Crystal & Space group & Theory & Result \\
\hline
MoRu3 & Imm2, orthorhombic & r²SCAN & CIE L* 86; a* value 0.00; CIELAB b* -1; chroma (C*ab) 1 \\
P3121 GaAsO4(0001) on Pn-3m SiC2N4(111) & - & r2SCAN+rVV10 with HSE06 band edges & valence band offset ΔEv (positive if lower in SiC2N4) -1.16 eV; conduction band offset ΔEc (positive if lower in SiC2N4) -1.42 eV \\
Y2Te3 (yttrium sesquitelluride) & C2/c, monoclinic & r2SCAN shifted to the HSE06 gap + SOC & 589 nm refractive index along an indicatrix axis inclined at 12° to a 3.90; n (E ∥ b, λ = 589 nm) 3.96; n (λ = 589 nm, E at 32° to c) 4.09 \\
PbHfS3 & Pnma, orthorhombic & r²SCAN & elastic stiffness constant C44 15.2 GPa; elastic stiffness constant C55 18.3 GPa; elastic stiffness constant C66 30.1 GPa \\
P6_3/mmc Zr2InN(0001) grown on Cmc2_1 Bi2SiO5(100) & - & r2SCAN+rVV10 & shortest distance across the interface 2.05 Å; dipole potential step across the interface -1.11 eV \\
Y3Co2Ga & P4/mmm & r2SCAN + SOC & orbital moment per Co atom (M ∥ c) 0.054 Bohr magnetons; local orbital moment on Co for spin quantisation along the a axis 0.057 Bohr magnetons \\
rock-salt thorium monocarbide & - & r²SCAN & Tc (μ* = 0.10) 8.1 K; Tc (μ* = 0.16) 4.1 K \\
Zr2W3B3 & P4/mbm, tetragonal & r²SCAN & computed VBM–CBM gap 0.00 eV \\